Simulation summary

When wurtzite AlAs is calculated with PBEsol, the volume of the unit cell (Z = 2) is 91.83 Å³.
We ran PBEsol on Pd2AuTe6 (P-31m) and found that its volume of the unit cell is 219.4 Å³ and its number of atoms in the cell is 9.
We ran mBEEF on cubic TaSTe (F-43m) and found that its volume of the unit cell (48 atoms) is 1182 Å³ and its volume per atom is 24.63 Å³.
When Mn2Co3Si (P63/mmc) is calculated with r2SCAN, the volume of the unit cell (Z = 2) is 146.0 Å³.